DFT results

compound	symmetry	theory	result
In3GaAs4	R3m	PET-OMat-S (machine-learned potential)	conventional cell volume (hexagonal axes, 24 atoms) 677.4 Å³
lanthanum monofluoride	P321	r2SCAN+rVV10	conventional cell volume 1646 Å³; number of formula units Z 39
NiAs2O4	P42/mbc	DFT (r2SCAN)	conventional cell volume 382.2 Å³; number of atoms in the cell 28
Ra2Cu(OH)6	P21/c	DFT (r2SCAN)	conventional cell volume 348.3 Å³; number of formula units Z 2
zircon-type ScAsO4	I41/amd	optB88-vdW	conventional cell volume (24 atoms) 285.8 Å³; volume per atom 11.91 Å³
tetraarsenic triselenide	R-3m	rev-vdW-DF2	conventional cell volume (hexagonal axes) 957.5 Å³; number of atoms in the cell 42; volume per atom 22.80 Å³
ScPt2Al	Pmmm	DFT (r2SCAN)	conventional cell volume (Z = 1) 63.32 Å³; volume per atom 15.83 Å³
Ag2LiCl2Br	P3m1	DFT-PBE	conventional cell volume (Z = 1) 131.1 Å³
Rb2NaAsF6	Fm-3m	hybrid DFT (HSE06)	conventional cell volume (Z = 4) 661.6 Å³
Pd2IrSe2	Ibam	DFT (r2SCAN)	conventional cell volume (20 atoms) 345.0 Å³
AlBN2	R3m	PET-OMat-S (machine-learned potential)	conventional cell volume (hexagonal axes) 198.9 Å³; number of atoms in the cell 24
ScZr2Pd2	I4/mmm	DFT (r2SCAN)	conventional cell volume (10 atoms) 192.4 Å³
CsKH2I4	I422	PET-MAD-S 1.6 (machine-learned potential)	conventional cell volume 621.8 Å³; number of formula units Z 2
Nb3Ru2Mo	Amm2	DFT-PBEsol	conventional cell volume (Z = 2) 188.8 Å³
ScBS3	I-4m2	MACE-MPA-0 (machine-learned potential)	conventional cell volume (Z = 2) 176.4 Å³
TiSnS2Se2	P3m1	PBE+D3(BJ)	conventional cell volume 131.4 Å³; number of atoms in the cell 6